First-principles data

- tetragonal Pt4Se2SCl2 (No. 119): DFT (r2SCAN) unit cell volume (Z = 2) 393.1 Å³
- rhombohedral In2Al5As6Sb (No. 160): DFT-PBEsol volume of the conventional unit cell (hexagonal axes, 42 atoms) 1054 Å³